crystal; symmetry; method; result
cubic Ba₄Bi₃; I-43d; r2SCAN meta-GGA; "superconducting energy gap 0.029 meV; London length λL 150 nm; SC coherence length (ξ) 960 nm; phonon-enhanced Sommerfeld coefficient 29 mJ/(K² mol of formula units); spin-summed density of states at the Fermi energy 1.21 per eV per atom; ħω_p 1.6 eV"
hexagonal Ni₂HfSb; P6₃/mmc; r2SCAN meta-GGA; "superconducting energy gap 0.13 meV; relative spread of the superconducting gap 72 %; London length λL 71 nm; SC coherence length (ξ) 350 nm; phonon-enhanced Sommerfeld coefficient 9.8 mJ/(K² mol of formula units); spin-summed density of states at the Fermi energy 0.70 per eV per atom"
orthorhombic Ru₅Si₃; Pbam; r2SCAN meta-GGA; "superconducting energy gap 0.66 meV; relative spread of the superconducting gap 35 %; London length λL 83 nm; SC coherence length (ξ) 49 nm; phonon-enhanced Sommerfeld coefficient 23 mJ/(K² mol of formula units); spin-summed density of states at the Fermi energy 0.71 per eV per atom"
tetragonal LaOsSi₃; I4mm; r2SCAN meta-GGA; "superconducting energy gap 0.30 meV; relative spread of the superconducting gap 46 %; London length λL 59 nm; SC coherence length (ξ) 250 nm; phonon-enhanced Sommerfeld coefficient 7.3 mJ/(K² mol of formula units); spin-summed density of states at the Fermi energy 0.41 per eV per atom"